{"formula": "ZrNb12N", "sg": "I4/mmm", "case": "spin-orbit: if heavy", "xc": "isotropic Eliashberg theory in r2SCAN", "superconducting temperature by isotropic Eliashberg theory in r2SCAN, with any correction for spin-orbit coupling [K]": 13.5}
{"formula": "YZn3N3", "sg": "P6_3/mmc", "case": "p-type transport", "xc": "r2SCAN + spin-orbit coupling", "remark": "The undoped crystal's own electrons and holes change the coefficient by 10 μV/K or more up to 10¹⁸ per cm³ at 900 K, and the second set's often at heavier doping and lower temperature too. Those values hang on the gap, and on giving electrons and holes the same relaxation time. r2SCAN usually makes a gap too narrow. HSE06 gives these bands a gap of 1.84 eV", "highest power factor over relaxation time (300 K) [×10¹⁰ W/(m K² s)]": 11, "highest power factor over relaxation time (600 K) [×10¹⁰ W/(m K² s)]": 24, "highest power factor over relaxation time (900 K) [×10¹⁰ W/(m K² s)]": 34}
{"formula": "Sm2ReC2", "sg": "Pnma", "xc": "r²SCAN", "mean interband ε2 from 800 to 2500 nm": 22}
{"formula": "Sr6TiO8", "sg": "Fm-3m", "case": "Li substituting for Sr (Li_Sr), at the chemical potential limit most favorable to the defect", "xc": "r2SCAN with HSE06 band edges", "formation energy with Fermi level in mid gap [eV]": 0.02}
{"formula": "Cd2SbP2I", "sg": "C2/c", "xc": "r2SCAN + spin-orbit coupling", "r2SCAN gap with the coupling [eV]": 1.62}
{"formula": "Ba3GaN3", "sg": "P63/m", "xc": "HISS", "calculated smallest direct gap [eV]": 1.635}
{"formula": "LaSmRh4Si4", "sg": "Cmmm", "xc": "GGA-PBEsol", "longest distance from Rh to its first shell of neighbours [Å]": 2.392}
{"formula": "Sc2SbS", "sg": "R-3m", "xc": "PET-OMat-S (machine-learned potential)", "bulk modulus [GPa]": 75}
{"formula": "Sr2Hf7O16", "sg": "R-3", "xc": "HSE06", "calculated least direct gap [eV]": 6.34, "calculated band gap with spin-orbit coupling [eV]": 6.14, "calculated least direct gap with spin-orbit coupling [eV]": 6.34}
{"formula": "amorphous TeO2-Li2O-ZnO (molar ratio 65:15:20)", "xc": "r2SCAN+rVV10", "remark": "a learned potential made the glass; this method failed its lab check; its conductivities tend to be low", "Allen-Feldman thermal conductivity at 300 K [W/(m K)]": 0.498, "thermal diffusivity at 300 K [mm²/s]": 0.228}
{"formula": "Y2IrGa3", "sg": "P63/mmc", "case": "Si substituting for Ga, 1 in 18", "xc": "BLYP", "remark": "doubtful: it includes the strain energy of another functional's geometry", "substitution energy [eV]": 0.4}
{"formula": "Ba(BF4)F", "sg": "Pmn2_1", "case": "conduction electrons", "xc": "r2SCAN + spin-orbit coupling", "Seebeck coefficient at 600 K (doping 1e+18 per cm³) [μV/K]": -519, "Seebeck coefficient at 600 K (doping 1e+19 per cm³) [μV/K]": -323, "Seebeck coefficient at 600 K (doping 1e+20 per cm³) [μV/K]": -145, "Seebeck coefficient at 600 K (doping 1e+21 per cm³) [μV/K]": -67}
{"formula": "SrLaAuS3", "sg": "Cmcm", "case": "p-type transport", "xc": "HSE06 + spin-orbit coupling", "Seebeck coefficient at 600 K (doping 1e+18 per cm³) [μV/K]": 680, "Seebeck coefficient at 600 K (doping 1e+19 per cm³) [μV/K]": 483, "Seebeck coefficient at 600 K (doping 1e+20 per cm³) [μV/K]": 292, "Seebeck coefficient at 600 K (doping 1e+21 per cm³) [μV/K]": 131}
{"formula": "TiO", "sg": "Fm-3m", "xc": "RPA@r2SCAN", "formation energy [eV per atom]": -2.5, "observed": "formation enthalpy = -519.7 kJ/mol (cubic, 298 K)"}
{"formula": "NaSr3TaO6", "sg": "R-3c", "xc": "r²SCAN", "electron Frohlich coupling": 3.39, "electron polaron binding [meV]": 232, "electron polaron mass [m_e]": 2.5, "mean longitudinal polar phonon [meV]": 65}
{"formula": "TiMn6Si6", "sg": "P6/mmm", "xc": "r²SCAN", "volume [Å³ per atom]": 13}